First-principles data

r2SCAN+rVV10 with HSE06 band edges predicts that P21/c TaON(100) on Ia-3 Lu2O3(100) has a VBO (TaON relative to Lu2O3) of 0.236 eV and a CBO (TaON relative to Lu2O3) of -2.40 eV.

r2SCAN+rVV10 gives P6/mmm TaB2(0001) on Pbca HfO2(010) a minimum interfacial distance of 2.02 Å.

r²SCAN predicts that La6Pt5Au in C2/m has an avg. Bader vol. (La) of 22.0 Å³, an avg. Bader vol. (Pt) of 33.0 Å³ and an avg. Bader vol. (Au) of 33.5 Å³.

r2SCAN+rVV10 gives ordered SiSe0.5S1.5 in Cm a hull distance of 13 meV per atom, a cohesive energy Ec of 4.27 eV/atom and a ρ of 2.52 g/cc.

r2SCAN+rVV10, against HSE06's band edges predicts that tellurium-site lead (PbTe) in wurtzite CdTe has a donor CTL below the CB minimum of 0.94 eV, an acceptor CTL w.r.t. VBM of 1.06 eV and a deepest defect transition level, from the nearer of the VBM and CBM of 0.67 eV.

r2SCAN+U+rVV10 gives K2VCl4F2 in C2/m an AFM–PM transition temperature TN of 1.9 K, a mean-field ordering temperature of 4.5 K, a paramagnetic Curie temperature θp of -4.6 K, a magnon band width of 2.3 meV and a maximum magnon velocity v_max of 1.8 km s⁻¹.

r2SCAN+rVV10 predicts that Cs(C2HO4)(C2H2O4)·2H2O in P-1 has an elastic constant C24 of -6.2 GPa, an elastic constant C25 of 0.6 GPa, an elastic constant C26 of 4.1 GPa, an elastic constant C34 of -14.7 GPa, an elastic constant C35 of 3.2 GPa and an elastic constant C36 of 2.4 GPa.

r²SCAN gives the (311) surface of L12 TaIr3 in Pm-3m (film 5.9 angstroms in thickness) a workfunction of 4.65 eV.

r2SCAN+U predicts that CoSn(SO4)2 in P-1 has an elastic constant C24 of 10.5 GPa, an elastic constant C25 of 6.5 GPa, an elastic constant C26 of -20.0 GPa, an elastic constant C34 of 1.8 GPa, an elastic constant C35 of 4.7 GPa and an elastic constant C36 of -17.0 GPa.

the study of doping limits (r2SCAN+rVV10, against HSE06's band edges) gives Cd(SH)Br in Pmn21 an n-type Fermi-level pinning position below the conduction band edge of 0.60 eV.

r2SCAN+rVV10 gives SiCaON glass (26.7 at.% Si, 13.8 at.% Ca, 44 at.% O and 15.5 at.% N) (remark: a learned potential made the glass) an amorphous limit of thermal conductivity (Cahill–Pohl) at 300 K of 1.1 W/m-K, a Cahill-Pohl lower limit to the thermal conductivity at high T of 1.4 W/m-K, a longitudinal sound speed cL of 6.47 km s⁻¹ and a shear sound velocity of 3.58 km s⁻¹.

SCAN+rVV10 gives YSc3C2Se2 in P3m1 (constrained to the YSc3C2S2 lattice) a DOS near EF (about ±0.2 eV) of 0.064 states/eV per atom.

r²SCAN gives CaSnO2S in P4mm (at 300 K) a cubic-to-harmonic force ratio in percent at classical thermal displacements of 17, a four-phonon scattering as a percentage of all scattering of heat-carrying phonons of 5 and a tunnelling contribution as a percentage of thermal conductivity of 1.

r2SCAN+rVV10 predicts that Sr2Pd2TeSeO12 in C2 has a hole effective mass (harmonic mean over directions) of 3.353 m_e.

r²SCAN gives In5Sn in C2/m an In 5s partial density of states at the Fermi level per eV per In atom of 0.085, an In 5p partial density of states at the Fermi level per eV per In atom of 0.34, a Sn 5s partial density of states at the Fermi level per eV per Sn atom of 0.064 and a Sn 5p partial density of states at the Fermi level per eV per Sn atom of 0.43.

GGA-PBEsol gives La2AsTe in R3m a bulk resistivity × MFP, directional mean of 24.20 10⁻¹⁶ Ω m², a product of resistivity and electron mean free path in the ab plane of 18.40 10⁻¹⁶ Ω m², a ρλ along the c-axis of 65.62 10⁻¹⁶ Ω m², a Hill-averaged Poisson ratio of 0.283, a longitudinal wave speed cL in a polycrystal of 4.069 km s⁻¹ and a transverse acoustic velocity vT in polycrystalline form of 2.238 km s⁻¹.

HSE06+SOC gives conduction electrons in SrCd2Sb2 in P-3m1 a thermopower S with 1e+18 carriers/cm³ at 300 K of -363 μV K⁻¹, a thermopower S with 1e+19 carriers/cm³ at 300 K of -179 μV K⁻¹ and a thermopower S with 1e+20 carriers/cm³ at 300 K of -40 μV K⁻¹.

r2SCAN+U gives K2Co2F7 in Ama2 a conduction-band effective mass along c of 34 m_e.

r²SCAN predicts that Pb2CdSnTe4 in R3m (uniaxial [0001] strain of -1%) has a cell length a of 4.533 Å, a length of lattice vector c of 43.61 Å, a ρ of 7.420 g/cc, a mean distance to the closest neighbouring atom of 3.161 Å, a shortest center-to-vertex distance in the Pb coordination polyhedron of 3.230 Å and a longest Pb–X distance (X = first-shell neighbor) of 3.264 Å.

r2SCAN+D4 predicts that NaCl-type YbS (remark: without LO-TO splitting) has a highest-frequency Γ mode without LO–TO splitting of 232 cm-1. Measurements on it find a zone-centre TO phonon of 203 cm⁻¹ (77 K, IR).

SevenNet-l3i5 (machine-learned potential) gives BaCu3O4 in Pm-3n a lowest optical phonon frequency at Γ (imaginary shown as negative) of 80.76 cm-1.

GGA-PBEsol predicts that AlB5N6 in P3m1 (5 GPa) has a theoretical direct gap Eg,dir of 4.397 eV.

r²SCAN predicts that hexagonal perovskite RbMgH3 (T/K = 300) has an a-axis κph within one 100 nm crystallite of 3.5 W/m-K, an intragrain lattice thermal conductivity along b for a grain size of 100 nm of 3.5 W/m-K and a κL along c in a single 100 nm grain of 3.2 W/m-K.

r²SCAN predicts that Cs2Na2IrO4 in C2/m has a dE_g/dP of -5.7 meV/GPa, a theoretical hydrostatic deformation potential of the gap (dE_g/dlnV) of 0.28 eV, a theoretical dE_g^dir/d ln V of 0.36 eV, a relative change in magnetic moment per unit volumetric strain, (dM/M)/(dV/V) of 0.07 and a bulk modulus B of 48.0 GPa.

r²SCAN gives La5GdTh8Pu in P3m1 a theoretical bandgap of 0.00 eV.

GGA-PBEsol gives KAgZn3O4 in Cm an atomic volume of 13.3 Å3/atom.

GGA-PBEsol predicts that Zr6HfAl in P-6m2 has an elastic tensor component C33 of 181.1 GPa, an elastic tensor component C44 of 38.41 GPa, a Hill-averaged Poisson ratio of 0.324, a longitudinal wave speed cL in a polycrystal of 4.609 km s⁻¹, a transverse acoustic velocity vT in polycrystalline form of 2.351 km s⁻¹ and an elastic-constant Debye temperature TD of 282.5 K.

r2SCAN's bands fitted to HSE06's (with spin-orbit coupling) predicts that ZnSb2 in P41212 (temperature: 600, bands: hse06, carriers: electrons, doping: 19) has a bandgap of the input band structure (HSE06 with SOC) of 1.20 eV.

r²SCAN predicts that Na2Er2B2TeO10 in P21/c has a specific heat at constant volume at 298 K of 0.430 J/g·K.

r²SCAN gives VMo2 in Cmcm a density of states at the Fermi energy of 0.47 per eV per atom.

r²SCAN predicts that TiNi4Al3 in P4/mmm has a shortest Ni–Al distance of 2.51 Å and a shortest Ti–Ni distance of 2.51 Å.

PET-OMat-S (machine-learned potential) predicts that NiYScSiO6 in R3 has an atomic volume of 10.4 Å3/atom.